{"formula": "perovskite GdO₃Sc", "xc": "BEEF-vdW", "remark": "in its own antiferromagnetic order", "net moment [μB per formula unit]": 0.00}
{"formula": "CaMoN₂", "sg": "P6₃mc, #186", "xc": "r²SCAN", "net magnetic moment [μB/formula unit]": 0.00}
{"formula": "BNbRh₃", "sg": "Pm-3m, #221", "xc": "r²SCAN", "magnetic moment [μB per formula unit]": 0.97}
{"formula": "MoNbO₆Rb", "sg": "R3m, #160", "xc": "r²SCAN", "net magnetic moment [μB/formula unit]": 0.00}